{"compound": "La(ClO2)(SO4)", "space_group": "P21/c", "system": "no spin", "method": "r2SCAN+rVV10", "volume [Å³/atom]": 13.9}